DFT results

crystal & symmetry & theory & permittivity at 633 nm (ε1) & permittivity at 633 nm (ε2) \\
\hline
La2Ni4GeAs3 & P-4m2 & r2SCAN & 1.7 & 14 \\
Co5Zn & P-62m, No. 189 & r2SCAN & -14 & 26 \\
Hf3Ni4Ge4 & Immm & r2SCAN & 7.1 & 20 \\
ordered Hf0.5Zr0.5Si2 & Amm2, No. 38 & r2SCAN & 11 & 25 \\
Cu12AuGa3 & P4/mmm, No. 123 & r2SCAN & -14 & 7.5 \\
Sr2CaAg3Bi4 & P-4m2, No. 115 & r2SCAN+rVV10 & 11 & 14 \\
Sc2PTe & P6_3/mmc, No. 194 & r2SCAN & 7.9 & 14 \\
NbPt6Cu5 & Cmmm & r2SCAN & -1.8 & 30 \\